Computed values

compound; space group; case; method; remark; result
TaB(010)/BP(110), fit 2; -; -; r2SCAN+rVV10 with HSE06 band edges; this method failed a lab check: a barrier's change between two metals on one substrate; "electron barrier 1.24 eV; hole barrier 0.714 eV"
Ba8RhIn2; C2/m; -; r²SCAN; -; "electrons per atom (filled shells, Ba 5p) 6.0; band centre from the Fermi level (filled shells, Ba 5p) -14.41 eV; electrons per atom (filled shells, Rh 4d) 9.0; band centre from the Fermi level (filled shells, Rh 4d) -1.71 eV; electrons per atom (filled shells, In 5s) 1.7; band centre from the Fermi level (filled shells, In 5s) -4.83 eV"
Ba2FeO3F; P4/nmm; at 300 K; r2SCAN+U; -; "median speed (heat carriers along the worst direction) 2.0 km/s; median lifetime (heat carriers along the worst direction) 22 ps"
ThCr2Si2-type SrCo2Si2; I4/mmm; -; r²SCAN; -; "electron phonon coupling lambda 0.18; three lowest branches share of lambda 35 %; superconducting temperature 0.00 K; superconducting temperature anisotropic 0.00 K; Sommerfeld coefficient with phonon enhancement 4.3 mJ/(K² mol of formula units); states of both spins at Fermi level 0.31 per eV per atom"
LaZnAl; Imm2; -; rMS-RPBEl; doubtful: the average over energy may be far from the value at the Fermi level itself, and can even change the other way; density of states within about 0.4 eV of the Fermi level 0.572 states/eV per atom
rock salt-structured KBr(001) with a Ru(0001) overlayer; -; -; r2SCAN+rVV10 with HSE06 band edges; -; electron barrier 2.00 eV
Mg2ZrO4; Imma; -; MACE-MPA-0 (machine-learned potential); -; "shear modulus (Hill average) 69.03 GPa; Young's modulus (Hill average) 177.8 GPa; Poisson's ratio (Hill average) 0.288; longitudinal speed of sound in a polycrystal 7.654 km/s; transverse speed of sound in a polycrystal 4.178 km/s; elastic Debye temperature 602.1 K"
MoTeSe/MoS2 van der Waals heterostructure; -; -; r2SCAN+rVV10 with HSE06 band edges; this method failed a lab check: barrier for holes; hole barrier from the lower sheet into the upper -0.460 eV
Dy9S8F11; C2/m; -; r2SCAN+rVV10; -; energy of formation -3.57 eV/atom
Pb2HfO4; P42/mbc; on the lattice of Sn2HfO4; r²SCAN; -; "lowest optical phonon at the zone centre (negative if imaginary) 21.56 cm⁻¹; mean electronic relative permittivity 4.898; long-wavelength refractive index (mean over directions) 2.213; birefringence (extraordinary less ordinary index) 0.040"
FeAlTeO6; P-31c; -; HSE; -; "calculated least direct gap 3.47 eV; calculated band gap with spin-orbit coupling 3.46 eV"
discandium carbide; I41/amd; -; GGA-PBEsol; -; resistivity times mean free path, ρλ (along c) 30.98 10⁻¹⁶ Ω m²
(010)-oriented TiSn3O8 surface; Immm; -; r²SCAN; -; surface energy 1.21 J/m2
Na2SrOsO6; P21/c; -; r²SCAN; -; volume 13.5 Å³/atom
(010)-oriented AgGaSTe surface; Cc; 4.2 Å film; GGA-PBEsol; -; surface ionization energy 5.67 eV
P63/mmc V2AlC(0001) on P42/n Nb3Si(110); -; -; r2SCAN+rVV10; -; "work of separation 5.06 J/m²; shortest distance across 2.57 Å; contact potential 0.37 eV"
C18H17FO4; P-1; -; r2SCAN+rVV10; -; "energy above hull 249 meV/atom; cohesive energy 5.00 eV/atom; density 1.51 g/cm³"
Ca2Pt3AgAl4; P-4m2; -; r²SCAN; -; "colour CIELAB (L*) 86; colour CIELAB (a*) 2; colour CIELAB (b*) 5; colour CIELAB (C*) 5"
Au2P2Se6; C2/m; -; r2SCAN+rVV10; -; states at Fermi level with spin-orbit coupling 0.25 per eV per atom
Zr3CoZn; P4/mmm; -; r²SCAN; -; volume 18.7 Å³/atom
cesium tribromocuprate(II); C2221; (011) surface, a half-occupied layer of Br termination above CuBr; r2SCAN+rVV10; -; outer atoms move out from slab middle (Br) 0.17 Å
(11-22)-oriented ditantalum carbide surface; P-31m; -; r²SCAN; -; surface energy 3.25 J/m2
CaAg3Ga2; P6/mmm; -; r²SCAN; -; "electrons per atom (filled shells, Ag 4d) 9.8; band centre from the Fermi level (filled shells, Ag 4d) -5.33 eV; electrons per atom (filled shells, Ga 4s) 1.4; band centre from the Fermi level (filled shells, Ga 4s) -6.58 eV; electrons per atom (filled shells, Ga 4p) 2.7; band centre from the Fermi level (filled shells, Ga 4p) -3.07 eV"
VFeCoIr; Pmmm; -; r²SCAN; -; volume 12.5 Å³/atom
La2Ni2Sn; P4/mbm; -; PET-OMat-S (machine-learned potential); -; bulk modulus 67 GPa
FeV2Se4; Cm; (20-1) surface, ending in Se over Se and V and, on the other side, ending in Se over Se and Fe; r²SCAN; -; "mean surface energy 0.25 J/m²; mean tensile surface stress averaged over directions 1.4 N/m"
Sr6RhPt2; P-31m; -; r²SCAN; -; "interband ε2 (3 eV) 6.1; interband ε2 (5 eV) 3.3"
TiNb2Ir; Ama2; -; r²SCAN; -; "mean Bader basin volume (Ti) 10.4 Å³; mean Bader basin volume (Nb) 15.4 Å³; mean Bader basin volume (Ir) 24.8 Å³"
Au2In2Se3S; C2; -; r2SCAN+rVV10; -; "bulk over shear modulus 2.58; longitudinal sound speed 2.57 km/s; transverse sound speed 1.30 km/s; mean sound speed 1.46 km/s; Debye temperature 147 K; minimum lattice thermal conductivity 0.33 W/(m K)"
Ti5InAl4; P4/mmm; -; r²SCAN; -; volume 16.6 Å³/atom
YInS3; Cmc21; -; HSE06+D3(BJ); -; energy of formation -1.62 eV/atom
K2LaO6At; Fm-3m; -; LAK; -; mean electron mass 0.44 m_e